Calculated properties

1. ZnNiF4 [P-1]: r²SCAN+U isochoric heat capacity (50 K) 23.4 J/(mol K), isochoric heat capacity (100 K) 63.0 J/(mol K), isochoric heat capacity (200 K) 109.2 J/(mol K), isochoric heat capacity (298 K) 127.8 J/(mol K), isochoric heat capacity (600 K) 143.4 J/(mol K), isochoric heat capacity (1000 K) 147.6 J/(mol K)
2. BaPdS2 [Cmcm]: r²SCAN+rVV10 isochoric heat capacity (50 K) 33.6 J/(mol K), isochoric heat capacity (100 K) 61.6 J/(mol K), isochoric heat capacity (200 K) 85.6 J/(mol K), isochoric heat capacity (298 K) 92.8 J/(mol K), isochoric heat capacity (600 K) 98.0 J/(mol K), isochoric heat capacity (1000 K) 99.2 J/(mol K)